DFT results

According to r2SCAN with HSE06 band edges, the phosphorus vacancy in Mg<sub>2</sub>SnSiP<sub>4</sub> (space group I-4) has an emission linewidth at 300 K for hole capture by the 0 charge state of 0.32 eV.

At the r2SCAN with HSE06 band edges level, Si vacancy in MgSiAsP (space group I212121) (remark: further charges may be stable) shows a photoluminescence linewidth at 300 K for recombination of a conduction-band electron with the defect in charge state +1 of 0.44 eV.

At the r2SCAN with HSE06 band edges level, N vacancy in GaAl7N8 (space group Cm) (site 4b at 0.15 0.25 0.17) shows an emission linewidth at 300 K for hole capture by the 0 charge state of 0.59 eV.

At the r2SCAN with HSE06 band edges level, the oxygen vacancy in YZnAsO (space group P4/nmm) (remark: further charges may be stable) shows an emission linewidth at 300 K for hole capture by the 0 charge state of 0.40 eV.

According to r2SCAN with HSE06 band edges, a chlorine-for-oxygen substitution in Hf<sub>3</sub>TiO<sub>8</sub> (space group P-1) (site 2i at 0.43 0.66 0.92) (remark: further charges may be stable) has an emission linewidth at 300 K for hole capture by the 0 charge state of 0.60 eV.

At the r2SCAN+rVV10 with HSE06 band edges level, Ni on Mg's site in MgCd2Te3 (space group Cc) shows an emission linewidth at 300 K for hole capture by the -1 charge state of 0.22 eV.

According to r2SCAN with HSE06 band edges, a cobalt-for-aluminum substitution in La<sub>4</sub>Al<sub>2</sub>O<sub>9</sub> (space group P2<sub>1</sub>/c) (site 4e at 0.15 0.19 0.62) has an emission linewidth at 300 K for hole capture by the -1 charge state of 0.70 eV.

At the r2SCAN with HSE06 band edges level, Be on B's site in BaGa(BO3)F2 (space group P63/m) shows a photoluminescence linewidth at 300 K for recombination of a conduction-band electron with the defect in charge state 0 of 0.81 eV.

At the r2SCAN+rVV10 with HSE06 band edges level, a fluorine-for-sulfur substitution in Rb<sub>3</sub>Ac<sub>2</sub>BiS<sub>6</sub> (space group C2/m) (site 8j at 0.23 0.34 0.71) shows an emission linewidth at 300 K for hole capture by the 0 charge state of 0.58 eV.

At the r2SCAN with HSE06 band edges level, a fluorine-for-selenium substitution in chalcopyrite CuBSe<sub>2</sub> shows an emission linewidth at 300 K for hole capture by the 0 charge state of 0.38 eV.

According to r2SCAN with HSE06 band edges, a titanium-for-tantalum substitution in magnesium ditantalate (space group Pbcn) has a photoluminescence linewidth at 300 K for recombination of a conduction-band electron with the defect in charge state 0 of 0.78 eV.

According to r2SCAN with HSE06 band edges, a chromium-for-copper substitution in 2H-copper indium oxide (space group P6<sub>3</sub>/mmc) has an emission linewidth at 300 K for hole capture by the 0 charge state of 0.34 eV.

According to DD-RSH-CAM, P on In's site in InAlP2 (space group P-4m2) has a photoluminescence linewidth at 300 K for recombination of a conduction-band electron with the defect in charge state +2 of 0.29 eV.

According to r2SCAN with HSE06 band edges, the oxygen vacancy in Ba<sub>2</sub>NdSbO<sub>6</sub> (space group R-3) (remark: further charges may be stable) has a photoluminescence linewidth at 300 K for recombination of a conduction-band electron with the defect in charge state +1 of 0.69 eV.

According to r2SCAN with HSE06 band edges, a nitrogen-for-oxygen substitution in Sr<sub>3</sub>Ta<sub>6</sub>Si<sub>4</sub>O<sub>26</sub> (space group P-62m) (site 3g at 0.71 0 0.5) (remark: further charges may be stable) has a photoluminescence linewidth at 300 K for recombination of a conduction-band electron with the defect in charge state 0 of 0.80 eV.

At the r2SCAN with HSE06 band edges level, Nb on Sr's site in SrNb2O6 (space group P21/c) (remark: further charges may be stable) shows an emission linewidth at 300 K for hole capture by the +2 charge state of 0.64 eV.

According to r2SCAN with HSE06 band edges, the selenium vacancy in Be<sub>5</sub>Te<sub>3</sub>Se<sub>2</sub> (space group I-4m2) has a photoluminescence linewidth at 300 K for recombination of a conduction-band electron with the defect in charge state +2 of 0.35 eV.

At the r2SCAN with HSE06 band edges level, a nitrogen-for-sulfur substitution in Zn<sub>2</sub>OS (space group I-42d) shows a photoluminescence linewidth at 300 K for recombination of a conduction-band electron with the defect in charge state 0 of 0.39 eV.

At the r2SCAN with HSE06 band edges level, a fluorine-for-oxygen substitution in alpha-tellurium(IV) oxide shows an emission linewidth at 300 K for hole capture by the -1 charge state of 0.57 eV.

At the r2SCAN with HSE06 band edges level, the aluminum vacancy in Ga<sub>7</sub>AlP<sub>8</sub> (space group F-43m) (remark: further charges may be stable) shows a photoluminescence linewidth at 300 K for recombination of a conduction-band electron with the defect in charge state -1 of 0.23 eV.

At the r2SCAN with HSE06 band edges level, Sn on As's site in zinc-blende GaAs (space group F-43m) shows a photoluminescence linewidth at 300 K for recombination of a conduction-band electron with the defect in charge state 0 of 0.20 eV.

According to r2SCAN with HSE06 band edges, Al vacancy in Ga3AlP4 (space group I-42m) (remark: further charges may be stable) has a photoluminescence linewidth at 300 K for recombination of a conduction-band electron with the defect in charge state -1 of 0.22 eV.

At the r2SCAN with HSE06 band edges level, a carbon-for-nitrogen substitution in Hf<sub>2</sub>ON<sub>2</sub> (space group I4/mmm) shows a photoluminescence linewidth at 300 K for recombination of a conduction-band electron with the defect in charge state 0 of 0.46 eV.

According to r2SCAN with HSE06 band edges, a copper-for-zinc substitution in zincblende zinc monosulfide (remark: further charges may be stable) has a photoluminescence linewidth at 300 K for recombination of a conduction-band electron with the defect in charge state 0 of 0.28 eV.

According to r2SCAN+rVV10 with HSE06 band edges, the lithium vacancy in lithium aluminum ditelluride (space group I-42d) (remark: further charges may be stable) has a photoluminescence linewidth at 300 K for recombination of a conduction-band electron with the defect in charge state 0 of 0.29 eV.

At the r2SCAN with HSE06 band edges level, a magnesium-on-gallium antisite in MgGa<sub>4</sub>O<sub>7</sub> (space group C2/c) (site 8f at 0.12 0.44 0.71) shows a photoluminescence linewidth at 300 K for recombination of a conduction-band electron with the defect in charge state 0 of 0.69 eV.

At the r2SCAN with HSE06 band edges level, N on S's site in defect chalcopyrite ZnGa2S4 (space group I-4) shows a photoluminescence linewidth at 300 K for recombination of a conduction-band electron with the defect in charge state 0 of 0.43 eV.

At the r2SCAN with HSE06 band edges level, a carbon-for-nitrogen substitution in SrSi<sub>7</sub>N<sub>10</sub> (space group Pc) (site 2a at 0.63 0.13 0.3) shows a photoluminescence linewidth at 300 K for recombination of a conduction-band electron with the defect in charge state 0 of 0.75 eV.

According to r2SCAN+rVV10 with HSE06 band edges, a nitrogen-for-selenium substitution in Ba<sub>2</sub>TeSe<sub>2</sub> (space group I4/mmm) has a photoluminescence linewidth at 300 K for recombination of a conduction-band electron with the defect in charge state 0 of 0.38 eV.

According to r2SCAN with HSE06 band edges, N on O's site in Mg2Ge3O8 (space group C2/m) (site 4i at 0.1 0 0.37) (remark: further charges may be stable) has a photoluminescence linewidth at 300 K for recombination of a conduction-band electron with the defect in charge state 0 of 0.74 eV.

According to r2SCAN with HSE06 band edges, a nitrogen-for-oxygen substitution in K<sub>2</sub>Ca<sub>6</sub>Si<sub>4</sub>O<sub>15</sub> (space group P2/c) (site 2e at 0 0.26 0.25) has a photoluminescence linewidth at 300 K for recombination of a conduction-band electron with the defect in charge state 0 of 0.77 eV.

According to HSE06, a lithium-for-calcium substitution in olivine-type dicalcium germanate (site 4a at 0 0 0) (remark: further charges may be stable) has a photoluminescence linewidth at 300 K for recombination of a conduction-band electron with the defect in charge state 0 of 0.74 eV.